Task: estimate the r²SCAN result for Zr3PtGa3 (C2/m).
Answer: resistivity–mean free path product along the worst axis 31.8 ×10⁻¹⁶ Ω m²

Task: estimate the HSE06 result for Bi2CaSn2 (R-3m).
Answer: theoretical E_g (with SOC) 0.00 eV

Q: What does r²SCAN give for RbIrWO6 (Imma)?
A: The Neel temperature is 99 K, the mean-field transition temperature T_MF is 213 K, the magnon bandwidth W is 104 meV and the maximum spin-wave velocity is 38 km/s.

Task: estimate the r²SCAN result for InN2Sc (I-42d).
Answer: average volume per atom 15.1 A^3/atom

Task: estimate the r²SCAN result for BeIn2SnAs2P2 (C2) (at 1 GPa).
Answer: min. optical phonon freq. at Γ (imag. as negative) 73.47 cm⁻¹

Task: estimate the r²SCAN+U result for IrNiO4 (Cmmm).
Answer: bulk modulus B_0 191 GPa

Task: estimate the r²SCAN+rVV10 result for Al(111) on a Cs2O(0001) substrate.
Answer: shortest distance across the interface 3.82 Å and potential step due to the interface dipole 2.41 eV

Task: estimate the r²SCAN+U result for Ba2FeO6Rh (Fm-3m).
Answer: free-carrier plasma energy without interband screening 2.10 eV, lowest-energy plasmon 0.78 eV, width of the transparent window on the high-energy side of the plasmon 0.19 eV, solar absorptance α_s (opaque) 73 %, T_vis of a 10 nm film 70 % and average interband ε₂ between 800 and 2500 nm 2.5

Task: estimate the r²SCAN shifted to the HSE06 gap+SOC result for LiNbO6U (P2_1/c).
Answer: long-wavelength limit of the optical refractive index n_∞ 2.04, high-frequency dielectric constant ε_∞ 4.15, refractive index at 589 nm 2.10, double refraction at long wavelengths 0.036, birefringence at 589 nm 0.004 and constringence 22

Task: estimate the r²SCAN+D3 result for Ag2MoO4 (Fd-3m) (remark: D3 may have made this false).
Answer: high-frequency dielectric constant ε_∞ 4.90

Task: estimate the r²SCAN result for CMn2N2O2 (C2/m).
Answer: cohesive energy E_c 5.13 eV per atom and density ρ 4.09 g/cm^3

Q: What does r²SCAN give for a neutral missing S atom in AgGaS4Zn2 (I-42m) (S-rich)?
A: The defect formation energy is 2.89 eV.